Computed values

Formula	Symmetry	Method	Mean Bader basin volume (La) [Å³]	Mean Bader basin volume (Sc) [Å³]	Mean Bader basin volume (Ga) [Å³]
LaSc2Ga6	No. 191	r²SCAN	22.1	13.6	22.5